r²SCAN run on BaCu2Zn in R3m finished: energy above hull (E_hull) = 22 meV atom⁻¹, E_coh = 2.93 eV/atom, DOS(E_F) = 0.61 per eV per atom, bare Sommerfeld coefficient = 5.72 mJ/(mol K²), ρ = 6.11 g/cm3
r2SCAN+rVV10 run on BaMo6Te6 in P-6 finished: energy above hull (E_hull) = 0.0 meV atom⁻¹, E_coh = 4.66 eV/atom, DOS(E_F) = 0.15 per eV per atom, bare Sommerfeld coefficient = 4.5 mJ/(mol K²), ρ = 6.92 g/cm3, formation energy with SOC = -0.554 eV/atom
r²SCAN run on Ag7ScF12 in R-3 finished: energy above hull (E_hull) = 28 meV atom⁻¹, E_coh = 3.54 eV/atom, DOS(E_F) = 0.25 per eV per atom, bare Sommerfeld coefficient = 11.8 mJ/(mol K²), ρ = 5.78 g/cm3
r²SCAN run on Y5Mg4Ru in P4/mmm finished: energy above hull (E_hull) = 22 meV atom⁻¹, E_coh = 3.54 eV/atom, DOS(E_F) = 0.78 per eV per atom, bare Sommerfeld coefficient = 18.4 mJ/(mol K²), ρ = 4.12 g/cm3
r²SCAN run on HfZrSb in P4/nmm finished: energy above hull (E_hull) = 15 meV atom⁻¹, E_coh = 5.50 eV/atom, DOS(E_F) = 0.64 per eV per atom, bare Sommerfeld coefficient = 4.53 mJ/(mol K²), ρ = 9.72 g/cm3, formation energy with SOC = -0.633 eV/atom
r²SCAN run on SrPdZn in P-6m2 finished: energy above hull (E_hull) = 7 meV atom⁻¹, E_coh = 3.02 eV/atom, DOS(E_F) = 0.39 per eV per atom, bare Sommerfeld coefficient = 2.73 mJ/(mol K²), ρ = 5.98 g/cm3
r²SCAN run on Y6Mg23Te in Fm-3m finished: energy above hull (E_hull) = 0.0 meV atom⁻¹, E_coh = 2.40 eV/atom, DOS(E_F) = 0.60 per eV per atom, bare Sommerfeld coefficient = 42.6 mJ/(mol K²), ρ = 2.75 g/cm3, formation energy with SOC = -0.190 eV/atom
r²SCAN run on ZrCoPt2 in P4/mmm finished: energy above hull (E_hull) = 51 meV atom⁻¹, E_coh = 6.26 eV/atom, DOS(E_F) = 0.26 per eV per atom, bare Sommerfeld coefficient = 2.44 mJ/(mol K²), ρ = 14.62 g/cm3, formation energy with SOC = -0.800 eV/atom